Simulation summary

1. RbKMoS₄ (P2₁/m): r2SCAN+rVV10 effective mass of holes in the b direction 0.70 m0, hole band mass in a direction inclined at 3° to [100] 1.2 m0, valence-band hole effective mass at an angle of 3° to the reciprocal axis c* 28 m0
2. ullmannite-type PdSbS (P213): PBEsol D_calc 7.39 g/cm³, energy above the lowest-energy combination of other phases -58 meV/atom, electronic DOS g(E_F) 0.40 per eV per atom
3. NaGeN (P6₃mc): revTPSS formation enthalpy -0.20 eV/atom
4. SnAs2 (Pa-3): r2SCAN+rVV10 arsenic 4p band centre (filled states only, Fermi level at zero) -3.39 eV
5. AgSbSe₃ (C2/m): r2SCAN+rVV10 11 component of the elastic stiffness tensor in Voigt notation 45.5 GPa, 12 component of the elastic stiffness tensor in Voigt notation 29.7 GPa, 13 component of the elastic stiffness tensor in Voigt notation 25.2 GPa, 22 component of the elastic stiffness tensor in Voigt notation 82.6 GPa, 23 component of the elastic stiffness tensor in Voigt notation 27.6 GPa, 33 component of the elastic stiffness tensor in Voigt notation 56.7 GPa
6. MgZnHgO3 (P2/m), +2% uniaxial strain along [001], other dimensions held: PBEsol lowest zone-center optical phonon frequency (negative if imaginary) 62.90 cm⁻¹
7. HfTe₂ (P6₃mc): r2SCAN+rVV10 5d orbital population per Hf atom (occupied states) 2.8, 5s orbital population per Te atom (occupied states) 1.8, tellurium 5s band centre (filled states only, Fermi level at zero) -11.33 eV, 5p orbital population per Te atom (occupied states) 4.4, tellurium 5p band centre (filled states only, Fermi level at zero) -2.90 eV
8. ordered Hf₀.₇₅Zr₀.₂₅O₂ (I4̄2m), missing oxygen atom, atomic position 8i: 0.25, 0.25, 0.35: r2SCAN with HSE06 band edges (remark: further charges may be stable) emission FWHM at 300 K for hole capture in charge state 0 0.66 eV
9. MgInBi (F4̄3m): r2SCAN+rVV10 modulus of elasticity in shear 10.4 GPa, Young's modulus of elasticity 28.8 GPa, Poisson's ratio 0.38, D_calc 6.68 g/cm³, bulk modulus B 40.9 GPa, universal anisotropy factor A_U 4.0
10. FePdSe₄ (P2₁/c): r2SCAN lowest zone-center optical phonon frequency (negative if imaginary) 84.96 cm⁻¹
11. Cu₂TiTe₃ (C2/m), magnesium-for-copper substitution, atomic position 4i: 0.05, 0, 0.15: r2SCAN with HSE06 band edges unpaired electron number in the q = +1 state 0.00, unpaired electron number in the q = 0 state 1
12. Ba₄Nb₂O₉ (P6₃/m): HSE06 theoretical lowest direct bandgap 5.22 eV, theoretical fundamental gap including spin–orbit effects 5.22 eV, D_calc 5.52 g/cm³, energy above the lowest-energy combination of other phases -23 meV/atom
13. α-SrTa₂O₆ (100) covered by tetragonal Ta₂B (101): r2SCAN+rVV10 shortest interatomic distance across the interface 2.05 Å, interface dipole 0.350 eV
14. ordered Ta₁.₅Nb₀.₅CN (Pmm2): r2SCAN electron-phonon interaction constant lambda 0.945, electronic MFP λ_e (T = 300 K) 2.347 nm
15. Sr₂La₂CoW₂O₁₂ (R3̄m): r2SCAN+U (remark: has imaginary modes) min. phonon freq. (imag. as negative) -190 cm⁻¹, largest phonon frequency in the Brillouin zone 872 cm⁻¹
16. a-Si₁₇.₅Y₁₀.₆Al₉.₉O₅₄.₆N₇.₄: HSE06 (remark: a learned potential made the glass) theoretical gap with tail states 4.842 eV
17. MnFeF₅ (C2/c): r2SCAN+U maximum local magnetic moment 4.13 Bohr magnetons, ferromagnetic stabilization energy relative to the lowest competing magnetic order -83.1 meV per magnetic atom
18. NiP₂Se₆ (C2), holes in the valence band: r2SCAN with spin–orbit coupling (remark: The undoped crystal's own electrons and holes change the coefficient by 10 μV/K or more up to 10¹⁸ per cm³ at 300 K, up to 10²⁰ at 600 K and up to 10²¹ at 900 K, and the second set's often at heavier doping and lower temperature too. Those values, of which some even have their sign reversed, hang on the gap, and on giving electrons and holes the same relaxation time. r2SCAN usually makes a gap too narrow. HSE06 gives these bands a gap of 0.56 eV) S at carrier concentration 1e+18 cm⁻³ and T = 300 K 278 μV K⁻¹, S at carrier concentration 1e+19 cm⁻³ and T = 300 K 269 μV K⁻¹, S at carrier concentration 1e+20 cm⁻³ and T = 300 K 131 μV K⁻¹, S at carrier concentration 1e+21 cm⁻³ and T = 300 K 78 μV K⁻¹
19. CsSi(P₂O₇)F (P2₁), arsenic-for-silicon substitution: HSE06 transition level ε(+/-) measured from the VBM 3.31 eV, transition level ε(+/-) measured down from the CBM 3.96 eV, transition level ε(-/2-) measured from the VBM 6.35 eV, transition level ε(-/2-) measured down from the CBM 0.92 eV
20. Sr₉Tl₄H (I4/m): r2SCAN worst-axis ρ_0λ 47.8 ×10⁻¹⁶ Ω m²
21. Ba2TiMnSe6, (10-10) film, about 12 Å thick, with Te for the outermost Se: PBEsol average nearest-neighbor distance 2.638 Å, thickness between the outermost atoms 10.55 Å, first-neighbor distance from a substitutional site to the film's host atoms 2.618 Å
22. Cs3Pb2I5Br2 (I4/mmm): r2SCAN+rVV10 average Bader volume of Cs 44.3 Å3, average Bader volume of Pb 25.1 Å3, average Bader volume of I 53.5 Å3, average Bader volume of Br 49.8 Å3
23. RbP3 (I4/mcm): OFR2 formation enthalpy 0.07 eV/atom
24. In3GaP2Sb2 (Cm): SG4 Θ_D (elastic) 241.4 K